rhombohedral HgMgSeS (space group #160) was studied in r2SCAN and r2SCAN+rVV10 (remark: signs depend on the cell's orientation), where its r22 (electronic contribution) equals -3.68 pm/V, its r33 (electronic contribution) equals 5.46 pm/V, its r51 (electronic contribution) equals 2.11 pm/V and its r13 (electronic contribution) equals 1.81 pm/V.